First-principles data

| crystal | space group | theory | result |
|---|---|---|---|
| Mg3Cd2HgSe6 | P3m1 | BLYP | volume of the unit cell 359.7 Å³; number of formula units Z 1 |
| Hf3TiSb2P2 | P3m1 | r²SCAN | unit cell volume 159.4 Å³; number of formula units Z 1 |
| Pd2Ga | Pnma | HSEsol | unit cell volume (Z = 4) 170.3 Å³ |
| RbAlO2 | Fd-3m | CHGNet 0.3.0 (machine-learned potential) | cell volume V (Z = 8) 532.5 Å³; volume per atom 16.64 Å³ |
| FePd4ZnGa2 | P4/mmm | r²SCAN | unit cell volume (Z = 1) 113.3 Å³ |
| TiAgAl2 | Fm-3m | PET-OMat-S (machine-learned potential) | unit cell volume (Z = 4) 262.2 Å³; volume per atom 16.38 Å³ |
| Al4BP5 | R3m | SevenNet-0 (machine-learned potential) | volume of the unit cell (hexagonal axes) 568.0 Å³; number of formula units Z 3 |
| DyCuSn | P6_3mc | r²SCAN | unit cell volume (Z = 2) 127.8 Å³ |
| IrGa | C2/m | r²SCAN | unit cell volume (8 atoms) 113.4 Å³; volume per atom 14.18 Å³ |
| HfPo | P6_3/mmc | GGA-PBEsol | unit cell volume 99.92 Å³; number of formula units Z 2; volume per atom 24.98 Å³ |
| InGaAlSb3 | P3m1 | GGA-PBEsol | unit cell volume 185.1 Å³; number of atoms in the cell 6; volume per atom 30.84 Å³ |
| SnSi7 | Cm | GFN1-xTB (tight binding) | unit cell volume 367.1 Å³; number of formula units Z 2; volume per atom 22.94 Å³ |